At the DFT-r2SCAN level, the (20-1) facet of GeAs (space group C2/m) shows a surface ionization energy of 5.24 eV.
According to DFT-HSE06, the S 2p3/2 core level of tungstenite (WS2) (space group P6_3/mmc) has a binding energy from the valence band top of 161.72 eV.